Computed values

ScFeZn11 in C2/m
functional: DFT-r2SCAN
remark: metallic, and in good metals electrons carry most of the heat
Pugh's ratio B/G: 2.04
longitudinal sound velocity: 4.77 km s⁻¹
transverse acoustic velocity: 2.60 km s⁻¹
mean sound velocity vm: 2.90 km s⁻¹
Debye temperature: 353 K
theoretical minimum κL: 0.93 W/(m·K)

Ca-Pd-Bi compound CaPd4Bi2 in P42/mnm, #136
functional: DFT-r2SCAN
remark: metallic, and in good metals electrons carry most of the heat
Pugh's ratio B/G: 4.16
longitudinal sound velocity: 3.53 km s⁻¹
transverse acoustic velocity: 1.50 km s⁻¹
mean sound velocity vm: 1.70 km s⁻¹
Debye temperature: 184 K
theoretical minimum κL: 0.48 W/(m·K)

vanadium manganese phosphide VMnP in P-62m, #189
functional: DFT-r2SCAN
remark: metallic, and in good metals electrons carry most of the heat
Pugh's ratio B/G: 1.43
longitudinal sound velocity: 7.07 km s⁻¹
transverse acoustic velocity: 4.25 km s⁻¹
mean sound velocity vm: 4.70 km s⁻¹
Debye temperature: 610 K
theoretical minimum κL: 1.6 W/(m·K)

lead zinc iron oxide Pb2ZnFeO6 in R3, #146
functional: r2SCAN+U
Pugh's ratio B/G: 2.59
longitudinal sound velocity: 4.85 km s⁻¹
transverse acoustic velocity: 2.45 km s⁻¹
mean sound velocity vm: 2.74 km s⁻¹
Debye temperature: 353 K
theoretical minimum κL: 1.0 W/(m·K)

Cu1 F1 S1 in P-1, #2
functional: DFT-r2SCAN
Pugh's ratio B/G: 2.58
longitudinal sound velocity: 4.86 km s⁻¹
transverse acoustic velocity: 2.45 km s⁻¹
mean sound velocity vm: 2.75 km s⁻¹
Debye temperature: 339 K
theoretical minimum κL: 0.93 W/(m·K)

Pt-Ti-In compound Pt2TiIn in Pmmn, #59
functional: DFT-r2SCAN
remark: metallic, and in good metals electrons carry most of the heat
Pugh's ratio B/G: 3.40
longitudinal sound velocity: 4.30 km s⁻¹
transverse acoustic velocity: 1.97 km s⁻¹
mean sound velocity vm: 2.22 km s⁻¹
Debye temperature: 261 K
theoretical minimum κL: 0.71 W/(m·K)

As1 Ni6 Te2 in I4mm, #107
functional: DFT-r2SCAN
remark: metallic, and in good metals electrons carry most of the heat
Pugh's ratio B/G: 3.09
longitudinal sound velocity: 4.30 km s⁻¹
transverse acoustic velocity: 2.05 km s⁻¹
mean sound velocity vm: 2.30 km s⁻¹
Debye temperature: 281 K
theoretical minimum κL: 0.78 W/(m·K)

Mn-Rh-Ga compound MnRh4Ga3 in R-3m, #166
functional: DFT-r2SCAN
remark: metallic, and in good metals electrons carry most of the heat
Pugh's ratio B/G: 2.18
longitudinal sound velocity: 5.66 km s⁻¹
transverse acoustic velocity: 3.02 km s⁻¹
mean sound velocity vm: 3.37 km s⁻¹
Debye temperature: 421 K
theoretical minimum κL: 1.1 W/(m·K)

Ba-Ca-Mg compound BaCa6Mg2 in C2/m, #12
functional: DFT-r2SCAN
remark: metallic, and in good metals electrons carry most of the heat
Pugh's ratio B/G: 2.08
longitudinal sound velocity: 3.96 km s⁻¹
transverse acoustic velocity: 2.14 km s⁻¹
mean sound velocity vm: 2.39 km s⁻¹
Debye temperature: 207 K
theoretical minimum κL: 0.39 W/(m·K)

WFe4Al in F-43m
functional: DFT-r2SCAN
remark: metallic, and in good metals electrons carry most of the heat
Pugh's ratio B/G: 1.69
longitudinal sound velocity: 5.72 km s⁻¹
transverse acoustic velocity: 3.29 km s⁻¹
mean sound velocity vm: 3.65 km s⁻¹
Debye temperature: 467 K
theoretical minimum κL: 1.3 W/(m·K)

Zn(H2PO4)2·2H2O in P21/c, #14
functional: r2SCAN+rVV10
Pugh's ratio B/G: 2.09
longitudinal sound velocity: 5.74 km s⁻¹
transverse acoustic velocity: 3.10 km s⁻¹
mean sound velocity vm: 3.46 km s⁻¹
Debye temperature: 501 K
theoretical minimum κL: 1.6 W/(m·K)

Hf-Mn-Co compound HfMnCo in Imma, #74
functional: DFT-r2SCAN
remark: metallic, and in good metals electrons carry most of the heat
Pugh's ratio B/G: 1.73
longitudinal sound velocity: 4.73 km s⁻¹
transverse acoustic velocity: 2.70 km s⁻¹
mean sound velocity vm: 3.00 km s⁻¹
Debye temperature: 365 K
theoretical minimum κL: 0.94 W/(m·K)

Ca2 P2 S6 in R-3, #148
functional: r2SCAN+rVV10
Pugh's ratio B/G: 1.66
longitudinal sound velocity: 4.34 km s⁻¹
transverse acoustic velocity: 2.51 km s⁻¹
mean sound velocity vm: 2.79 km s⁻¹
Debye temperature: 289 K
theoretical minimum κL: 0.63 W/(m·K)

barium yttrium scandium oxide Ba2YScO5 in Cmc21, #36
functional: DFT-r2SCAN
Pugh's ratio B/G: 1.88
longitudinal sound velocity: 4.79 km s⁻¹
transverse acoustic velocity: 2.67 km s⁻¹
mean sound velocity vm: 2.97 km s⁻¹
Debye temperature: 347 K
theoretical minimum κL: 0.87 W/(m·K)

chalcopyrite BeGeN2
functional: DFT-r2SCAN
Pugh's ratio B/G: 1.35
longitudinal sound velocity: 9.17 km s⁻¹
transverse acoustic velocity: 5.60 km s⁻¹
mean sound velocity vm: 6.18 km s⁻¹
Debye temperature: 879 K
theoretical minimum κL: 2.6 W/(m·K)

Mn-Fe compound MnFe in Pmmn, #59
functional: DFT-r2SCAN
remark: metallic, and in good metals electrons carry most of the heat
Pugh's ratio B/G: 1.47
longitudinal sound velocity: 5.59 km s⁻¹
transverse acoustic velocity: 3.34 km s⁻¹
mean sound velocity vm: 3.69 km s⁻¹
Debye temperature: 473 K
theoretical minimum κL: 1.3 W/(m·K)

Zr-Ti-Co compound ZrTi2Co3 in P4/mmm, #123
functional: DFT-r2SCAN
remark: metallic, and in good metals electrons carry most of the heat
Pugh's ratio B/G: 1.98
longitudinal sound velocity: 5.95 km s⁻¹
transverse acoustic velocity: 3.27 km s⁻¹
mean sound velocity vm: 3.64 km s⁻¹
Debye temperature: 447 K
theoretical minimum κL: 1.2 W/(m·K)

bismuth tantalum oxide Bi7Ta3O18 in C2/m, #12
functional: DFT-r2SCAN
Pugh's ratio B/G: 1.60
longitudinal sound velocity: 4.08 km s⁻¹
transverse acoustic velocity: 2.38 km s⁻¹
mean sound velocity vm: 2.64 km s⁻¹
Debye temperature: 322 K
theoretical minimum κL: 0.82 W/(m·K)

Ni3Cu2 in R-3m
functional: DFT-r2SCAN
remark: metallic, and in good metals electrons carry most of the heat
Pugh's ratio B/G: 2.39
longitudinal sound velocity: 5.70 km s⁻¹
transverse acoustic velocity: 2.96 km s⁻¹
mean sound velocity vm: 3.31 km s⁻¹
Debye temperature: 445 K
theoretical minimum κL: 1.3 W/(m·K)

Gd-Au compound GdAu in Cmcm, #63
functional: DFT-r2SCAN
remark: metallic, and in good metals electrons carry most of the heat
Pugh's ratio B/G: 3.61
longitudinal sound velocity: 3.12 km s⁻¹
transverse acoustic velocity: 1.40 km s⁻¹
mean sound velocity vm: 1.58 km s⁻¹
Debye temperature: 162 K
theoretical minimum κL: 0.39 W/(m·K)

barium copper telluride BaCuTe2 in P4/nmm, #129
functional: r2SCAN+rVV10
remark: metallic, and in good metals electrons carry most of the heat
Pugh's ratio B/G: 2.61
longitudinal sound velocity: 3.16 km s⁻¹
transverse acoustic velocity: 1.59 km s⁻¹
mean sound velocity vm: 1.78 km s⁻¹
Debye temperature: 170 K
theoretical minimum κL: 0.36 W/(m·K)

K3LiZn2H8 in P-3m1
functional: DFT-r2SCAN
Pugh's ratio B/G: 1.47
longitudinal sound velocity: 4.42 km s⁻¹
transverse acoustic velocity: 2.64 km s⁻¹
mean sound velocity vm: 2.92 km s⁻¹
Debye temperature: 359 K
theoretical minimum κL: 0.92 W/(m·K)

La-Ir-Pd-Au compound La2IrPdAu in P4/nmm, #129
functional: DFT-r2SCAN
remark: metallic, and in good metals electrons carry most of the heat
Pugh's ratio B/G: 2.89
longitudinal sound velocity: 3.48 km s⁻¹
transverse acoustic velocity: 1.70 km s⁻¹
mean sound velocity vm: 1.90 km s⁻¹
Debye temperature: 196 K
theoretical minimum κL: 0.46 W/(m·K)

Nb3MoGa2C2 in P3m1
functional: DFT-r2SCAN
remark: metallic, and in good metals electrons carry most of the heat
Pugh's ratio B/G: 1.76
longitudinal sound velocity: 6.55 km s⁻¹
transverse acoustic velocity: 3.73 km s⁻¹
mean sound velocity vm: 4.14 km s⁻¹
Debye temperature: 510 K
theoretical minimum κL: 1.3 W/(m·K)

Cs2NaYCl6 in Fm-3m
functional: r2SCAN+rVV10
Pugh's ratio B/G: 1.73
longitudinal sound velocity: 3.66 km s⁻¹
transverse acoustic velocity: 2.09 km s⁻¹
mean sound velocity vm: 2.32 km s⁻¹
Debye temperature: 222 K
theoretical minimum κL: 0.45 W/(m·K)

C2H6N8O5 in P-1
functional: r2SCAN+rVV10
Pugh's ratio B/G: 2.81
longitudinal sound velocity: 3.91 km s⁻¹
transverse acoustic velocity: 1.92 km s⁻¹
mean sound velocity vm: 2.16 km s⁻¹
Debye temperature: 307 K
theoretical minimum κL: 0.98 W/(m·K)

MgCdZn2O4 in I-42m
functional: DFT-r2SCAN
Pugh's ratio B/G: 3.75
longitudinal sound velocity: 5.74 km s⁻¹
transverse acoustic velocity: 2.55 km s⁻¹
mean sound velocity vm: 2.87 km s⁻¹
Debye temperature: 366 K
theoretical minimum κL: 1.1 W/(m·K)

manganese iron germanide Mn4FeGe in Cmmm, #65
functional: DFT-r2SCAN
remark: metallic, and in good metals electrons carry most of the heat
Pugh's ratio B/G: 1.79
longitudinal sound velocity: 5.03 km s⁻¹
transverse acoustic velocity: 2.85 km s⁻¹
mean sound velocity vm: 3.17 km s⁻¹
Debye temperature: 397 K
theoretical minimum κL: 1.1 W/(m·K)

B4 Bi2 Cu5 O14 in P-1, #2
functional: DFT-r2SCAN
Pugh's ratio B/G: 1.97
longitudinal sound velocity: 4.40 km s⁻¹
transverse acoustic velocity: 2.42 km s⁻¹
mean sound velocity vm: 2.70 km s⁻¹
Debye temperature: 352 K
theoretical minimum κL: 0.99 W/(m·K)

Fe-Rh-Pt compound Fe2RhPt2 in C2/m, #12
functional: DFT-r2SCAN
remark: metallic, and in good metals electrons carry most of the heat
Pugh's ratio B/G: 3.09
longitudinal sound velocity: 4.72 km s⁻¹
transverse acoustic velocity: 2.24 km s⁻¹
mean sound velocity vm: 2.52 km s⁻¹
Debye temperature: 311 K
theoretical minimum κL: 0.88 W/(m·K)

B2 F3 Gd3 O6 in C2/c, #15
functional: DFT-r2SCAN
Pugh's ratio B/G: 2.43
longitudinal sound velocity: 5.66 km s⁻¹
transverse acoustic velocity: 2.92 km s⁻¹
mean sound velocity vm: 3.27 km s⁻¹
Debye temperature: 430 K
theoretical minimum κL: 1.2 W/(m·K)

AgCoInF6 in P-31c
functional: r2SCAN+U
Pugh's ratio B/G: 3.41
longitudinal sound velocity: 3.78 km s⁻¹
transverse acoustic velocity: 1.73 km s⁻¹
mean sound velocity vm: 1.95 km s⁻¹
Debye temperature: 237 K
theoretical minimum κL: 0.67 W/(m·K)